RhCu₂Au [P4/mmm] by r²SCAN => average Bader charge of Rh -0.22 e, average Bader charge of Cu 0.29 e, average Bader charge of Au -0.35 e
a-La₄₀O₆₀, copper interstitial defect, mean of the individual site values by r²SCAN (remark: the same calculation in HSE06 failed its lab check; a learned potential made the glass) => triple donor level (3+/2+) above E_v 0.38 eV, double donor level (2+/+) above E_v 0.83 eV, donor level (+/0) above E_v 3.22 eV, acceptor level (0/−) above E_v 2.92 eV, transition level (+/−) above E_v 3.07 eV
Ti₃Pt [Pm3̄m] by LDA => DOS within ~0.4 eV of E_F 1.572 states/eV per atom
Cs₂Cu₃ZrF₁₂ [P2₁/m] by r²SCAN+U => formation energy per atom -2.80 eV/atom
Mo₃Ir [Pm3̄n], at 2.5 GPa by r²SCAN => V/N 15.2 Å³/atom
Nb4O5 [P42/nmc] by r²SCAN => centroid of the Nb-projected phonon DOS 234 1/cm, centroid of the O-projected phonon DOS 459 1/cm
VRhCoPd [Pmmm] by LDA => DOS within ~0.2 eV of E_F 0.760 states/eV per atom, mean carrier speed at the Fermi energy 2.848 10⁵ m/s, spin polarization ratio near the Fermi energy -21.08 %, maximum local spin moment 0.727 Bohr magnetons, E_MAE (easy axis > 0) 0.008 meV atom⁻¹, volumetric magnetocrystalline anisotropy K_mc (positive for easy axis, negative for easy plane) 0.101 MJ/m³
SrCaFeNbO₆ [Cc] by HSE06 => computed E_g^dir 3.25 eV
Al₃O₄F [Cc] by r²SCAN => stiffness coefficient c46 -2.0 GPa
Ba₃Ni₂RuIr₃As₆ [F222] by r²SCAN => DOS within ~0.4 eV of E_F 0.651 states/eV per atom, BaRuIrAs₂–BaNiIrAs₂ mixing energy (I4̄m2 endmembers as reference) 0.314 meV atom⁻¹
RbK2Na3Br6 [C2/m] by r²SCAN+rVV10 shifted to the HSE06 gap => photon energy at which the direct absorption coefficient reaches 1 μm⁻¹ 5.49 eV, computed absorption threshold measured from the band-gap energy 0.02 eV, photon energy at which the direct absorption coefficient reaches 10 μm⁻¹ 6.23 eV, 589 nm absorption coefficient due to k-conserving transitions 0.00 per μm, limiting efficiency of a 0.5-micrometre-thick solar cell based on the direct absorption spectrum 0.0 %
MnAuZn₂ [F4̄3m] by r²SCAN => d_NN(Au–Zn) 2.69 Å, d_NN(Mn–Au) 2.69 Å, d_NN(Mn–Zn) 2.69 Å
NaVO₂F₂ [P2₁] by r²SCAN (remark: signs depend on the cell's orientation) => purely electronic Pockels coefficient r22 7.88 pm/V, purely electronic Pockels coefficient r12 0.62 pm/V, purely electronic Pockels coefficient r61 0.35 pm/V, purely electronic Pockels coefficient r52 -0.21 pm/V, purely electronic Pockels coefficient r32 -0.49 pm/V, purely electronic Pockels coefficient r43 -0.32 pm/V
Al₂TiCl₈ [P2₁/c] by r²SCAN+U+rVV10 => unsigned quadrupole coupling constant (QCC) of Ti 34.3 MHz, maximum titanium nuclear quadrupole resonance (NQR) frequency 7.19 MHz
V6CuAl5 [Immm] by r²SCAN => stiffness coefficient c44 153 GPa, stiffness coefficient c55 119 GPa, stiffness coefficient c66 87.5 GPa
film of CuSe₂(010) on Si₂N₂O(110) by r²SCAN+rVV10 (remark: this method failed a lab check: work of separation) => interfacial work of separation 0.714 J/m²
Ti₃Mn₂RuSi₃ [Amm2] by r²SCAN => formation energy per atom -0.71 eV/atom
BaRuTeO₆ [P312], Ru-99 Moessbauer spectrometry by r²SCAN => ruthenium isomer shift referenced to metallic ruthenium -0.25 mm/s, Mössbauer quadrupole coupling of ruthenium -1.43 mm/s, EFG tensor eigenvalue V_zz for Ru -18.5 ×10²¹ V/m², η_Q(Ru) 0.00
MgNa2SnS4 [P-42m], on the lattice of MgAg2SnS4 by r²SCANh => computed band gap E_g 2.95 eV
LaFeTeO₆ [P3̄1c] by r²SCAN+U => d_NN(Te–O) 1.93 Å, d_NN(Fe–O) 2.03 Å, d_NN(La–O) 2.46 Å
Y₆CuAuAl₄ [I4/mmm], with the lattice vectors of Sc₆CuAuAl₄ by PBEsol => B_0 140 GPa
Tl₂CaCl₄ [Pbca] by r²SCAN+rVV10 => V/N 31.2 Å³/atom
Ag₂CdSnSSe₃ [Aem2] by r²SCAN => density 5.446 g/cm3, mean NN distance 2.524 Å, cell parameter a 8.364 Å, cell length b 8.499 Å, lattice constant c 12.28 Å
Mg3Au4Zn4 [Immm] by r²SCAN => Au 5d partial density of states at the Fermi level per eV per Au atom 0.046, Zn 3d partial density of states at the Fermi level per eV per Zn atom 0.005
NaNO [P2₁/c], chlorine at the oxygen position, Wyckoff 4e, x = 0.03, y = 0.15, z = 0.86 by r²SCAN with HSE06 band edges => spectral width of the emission at room temperature (h⁺ capture, initial q = -1) 0.74 eV
YCuSi [P6₃/mmc] by r²SCAN => bare plasma frequency ω_pl 2.85 eV, root-mean-square Fermi velocity 3.62 ×10⁵ m/s, ρ_0λ product 27.1 ×10⁻¹⁶ Ω m², minimum plasma energy ħω_p 2.11 eV, maximum plasma frequency 3.16 eV, resistivity–mean free path product along the best axis 24.6 ×10⁻¹⁶ Ω m²
MgCu₆Zn₆ [Immm] by r²SCAN => EFG tensor eigenvalue V_zz for Mg -0.09 ×10²¹ V/m², η_Q(Mg) 0.64, unsigned quadrupole coupling constant (QCC) of Mg 0.418 MHz, maximum magnesium nuclear quadrupole resonance (NQR) frequency 0.118 MHz
Ti₃Zn₃N [Fd3̄m], vanadium at the titanium position, 1/12 substitution by r²SCAN+SOC => substitution energy E_sub 0.66 eV
Sr2AlNbO6 [Fm-3m], at 300 K by r²SCAN => frequency below which phonons contribute 50% of κ_L 144 1/cm, frequency below which phonons contribute 90% of κ_L 377 1/cm
alpha-Al₂O₃, lanthanum–zinc complex (La_Al–Zn_Al) by r²SCAN => binding energy of the complex (> 0 is attractive) for La_Al⁺ + Zn_Al⁰ -> (La_Al-Zn_Al)⁺ 0.38 eV, binding energy of the complex (> 0 is attractive) for La_Al⁰ + Zn_Al⁰ -> (La_Al-Zn_Al)⁰ 0.45 eV, binding energy of the complex (> 0 is attractive) for La_Al⁰ + Zn_Al⁻ -> (La_Al-Zn_Al)⁻ 0.13 eV
amorphous 52.4SiO₂·19Ta₂O₅·28.6ZrO₂ by r²SCAN+rVV10 (remark: a learned potential made the glass) => vibrational specific heat (harmonic, T = 100 K) 0.169 kJ/(kg K), vibrational specific heat (harmonic, T = 150 K) 0.255 kJ/(kg K), vibrational specific heat (harmonic, T = 200 K) 0.324 kJ/(kg K), vibrational specific heat (harmonic, T = 250 K) 0.379 kJ/(kg K), vibrational specific heat (harmonic, T = 300 K) 0.422 kJ/(kg K), vibrational specific heat (harmonic, T = 400 K) 0.484 kJ/(kg K)
TmV₆Sn₆ [P6/mmm] by r²SCAN => density of states at the Fermi energy 0.30 per eV per atom